Task: estimate the HSE result for Mg5SeS4 (I4/mmm).
Answer: lattice thermal conductivity along a at 300 K by the Boltzmann equation in HSE06 7.88 W/(m K), lattice thermal conductivity along b at 300 K by the Boltzmann equation in HSE06 7.88 W/(m K), lattice thermal conductivity along c at 300 K by the Boltzmann equation in HSE06 5.34 W/(m K), free path beyond which half of the heat is carried at 300 K by the Boltzmann equation in HSE06 31.6 nm, mean lattice thermal conductivity with one isotope of each element at 300 K by the Boltzmann equation in HSE06 7.17 W/(m K) and share of the heat-carrying phonons' scattering that is by four-phonon collisions at 300 K by the Boltzmann equation in HSE06 14.0 %

Task: estimate the HSE result for NiSeO4 (Cmcm) (remark: without scattering by spins).
Answer: lattice thermal conductivity along a at 300 K by the Boltzmann equation in HSE06 9.49 W/(m K), lattice thermal conductivity along b at 300 K by the Boltzmann equation in HSE06 8.03 W/(m K), lattice thermal conductivity along c at 300 K by the Boltzmann equation in HSE06 6.55 W/(m K), mean lattice thermal conductivity with one isotope of each element at 300 K by the Boltzmann equation in HSE06 8.14 W/(m K) and lattice thermal conductivity in its best direction at 300 K by the Boltzmann equation in HSE06 9.49 W/(m K)

Task: estimate the HSE result for the molybdenum oxide Mo2O3 (R-3c) (remark: without scattering by electrons).
Answer: lattice thermal conductivity along a at 300 K by the Boltzmann equation in HSE06 42.75 W/(m K), lattice thermal conductivity along b at 300 K by the Boltzmann equation in HSE06 42.75 W/(m K), lattice thermal conductivity along c at 300 K by the Boltzmann equation in HSE06 59.30 W/(m K), mean lattice thermal conductivity with one isotope of each element at 300 K by the Boltzmann equation in HSE06 54.70 W/(m K) and lattice thermal conductivity in its best direction at 300 K by the Boltzmann equation in HSE06 59.30 W/(m K)